Calculated properties

With r2SCAN meta-GGA, we obtain for CsCuF₃ (C2/c) a conventional cell volume of 363.0 Å³ and a number of formula units Z of 4.
Calculations on MgSeF (C2/m) with HSE06 hybrid DFT yield a cell volume V (Z = 4) of 233.6 Å³.
Calculations on WSeTe (P6₃mc) with PBE+D3(BJ) yield a conventional cell volume (Z = 2) of 131.5 Å³.
Calculations on NbVPt₂ (P4/mmm) with r2SCAN meta-GGA yield a volume of the unit cell of 60.42 Å³, a number of atoms in the cell of 4 and a volume per atom of 15.10 Å³.